crystal	symmetry	system	functional	remark	result	measured
Fe$_{4}$Ni$_{3}$Pt	Pmma, no. 51	-	r²SCAN	-	Pt local moment 0.34 μ_B	-
wurtzite BeO	-	diffusion of the In$_{\mathrm{Be}}$-V$_{\mathrm{Be}}$ complex, charge state -1	r²SCAN	this method missed its lab check	migration barrier in the (0 0 1) plane 2.14 eV	-
TiV$_{2}$C$_{2}$	Immm, no. 71	-	r²SCAN	-	unscreened intraband plasma energy 3.68 eV; smallest principal value of unscreened ħω_p 2.35 eV; lowest plasmon frequency 12.72 eV; solar-weighted absorptance of an optically thick sample 46 %; visible light transmittance of a 10 nm film 22 %; spectral extent of optical hyperbolicity 0.00 eV	-
alpha2-Ti$_{3}$Al	-	+1% biaxial strain in the (11-20) plane, other dimensions held	r2SCAN+D3(BJ)-ATM	-	calculated energy gap 0.00 eV	unstrained Ti3Al (P63/mmc): band gap 0 eV (metallic, no gap)
Hf$_{3}$Ir$_{2}$Zn	P4/mmm, no. 123	-	r²SCAN	-	ΔH$_{f}$ -0.73 eV/atom	-
Zr8O2N	P-3m1	-	r²SCAN	-	absolute value of the nuclear quadrupole coupling constant of nitrogen 0.447 MHz; highest N NQR frequency 0.335 MHz	-
a-Zr-Ca-Hf-Cu (27 at.% Ca, 23 at.% Hf and 9 at.% Cu, balance Zr)	-	-	r²SCAN	a learned potential made the glass; the alloy has partly unmixed; this method failed its lab check	total thermal conductivity λ at T = 600 K 7.80 W m-1 K-1	-
monoclinic ZrO$_{2}$	P2$_{1}$/c, no. 14	Sr-Y pair (SrZr–YZr)	r²SCAN	the host may rearrange around Sr_Zr–Y_Zr(0); the host may rearrange around Sr_Zr–Y_Zr(-1)	acceptor level (0/-) above E$_{v}$ 0.17 eV	-
V$_{2}$S$_{3}$	P2$_{1}$/c, no. 14	-	r²SCAN	-	mean atomic volume 17.2 Å^3/atom	-
LaAgSb$_{2}$	P4/nmm, no. 129	-	MS2	-	ΔH$_{f}$ -0.80 eV/atom	-
Tl2BiPuS4	P2/m	-	r2SCAN+rVV10	-	m$_{e}$* at 5° from [101] 0.24 m₀; electron effective mass along b 0.27 m₀; m$_{e}$* at 10° from [10$\bar{1}$] 1.5 m₀	-
In$_{2}$TeSe	R$\bar{3}$m, no. 166	-	PBEsol	-	D(E) averaged from about 0.4 eV below to about 0.4 eV above E$_{F}$ 0.464 states/eV per atom	-
TlHoGeCl6	P312	-	HSE06	4f levels left out	calculated energy gap 4.57 eV	-
In$_{2}$S$_{3}$	Pbcn, no. 60	-	HSE06	-	calculated energy gap 1.39 eV	In2S3 (β, I41/amd): band gap 2.1 eV (indirect)
NH$_{4}$FePO$_{4}$·H$_{2}$O	Pc, no. 7	-	r2SCAN+U+rVV10	-	number of electrons in occupied 2p states per N atom 4.2; occupied N 2p band center relative to the valence band maximum -8.85 eV; number of electrons in occupied 1s states per H atom 0.4; occupied H 1s band center relative to the valence band maximum -9.07 eV; number of electrons in occupied 3d states per Fe atom 6.2; occupied Fe 3d band center relative to the valence band maximum -3.21 eV	-
LaAu$_{11}$Ga	C2/m, no. 12	-	r²SCAN	-	DOS at the Fermi level 0.29 per eV per atom	-